DFT results

GAM gives Al8MoTaTi2 (space group No. 6) a cell volume V of 184.2 Å³, a number of atoms in the cell of 12 and a volume per atom of 15.35 Å³.
GGA-PBEsol gives CaKAs (space group No. 129) a cell volume V of 195.6 Å³, a number of atoms in the cell of 6 and a volume per atom of 32.61 Å³.
r2SCAN+rVV10 gives Tl2S (space group No. 194) a cell volume V of 182.8 Å³ and a number of formula units Z of 2.
PET-OMat-S (machine-learned potential) gives L11 CuNi a cell volume V (hexagonal axes) of 66.99 Å³ and a number of formula units Z of 3.
r2SCAN+D3(BJ) predicts that BSi2As (space group I-42d) has a cell volume V of 256.3 Å³ and a number of atoms in the cell of 16.
GGA-PBE gives NbAlPbLaO6 (space group No. 216) a cell volume V of 493.7 Å³, a number of formula units Z of 4 and a volume per atom of 12.34 Å³.
r²SCAN predicts that Ag3AsO4 (space group P-43n) has a cell volume V of 232.0 Å³ and a number of atoms in the cell of 16.
GGA-PBE gives HfCu2MgO4 (space group No. 187) a cell volume V (Z = 1) of 99.35 Å³ and a volume per atom of 12.42 Å³.
SevenNet-0 (machine-learned potential) gives InMgBr3 (space group No. 221) a cell volume V (Z = 1) of 152.2 Å³ and a volume per atom of 30.45 Å³.
HSE gives CaSr3Cl8 (space group No. 139) a cell volume V of 667.7 Å³ and a number of formula units Z of 2.
GGA-PBE gives Cs3BAs2 (space group No. 71) a cell volume V (12 atoms) of 502.6 Å³.
GGA-PBEsol predicts that MnMg3O4 (space group No. 221) has a cell volume V of 77.42 Å³ and a number of atoms in the cell of 8.